KGeH (space group No. 11)
functional: hybrid DFT (HSE06)
computed electronic band gap: 1.07 eV

ZrSPo (space group No. 62), [100] axis strained uniaxially by +2%
functional: HSE06+D3(BJ)
computed electronic band gap: 0.00 eV

Ta10MoW (space group C2/m)
functional: DFT (PBEsol)
computed electronic band gap: 0.00 eV

Rh3In2Se2 (space group No. 166)
functional: DFT (r2SCAN)
computed electronic band gap: 0.00 eV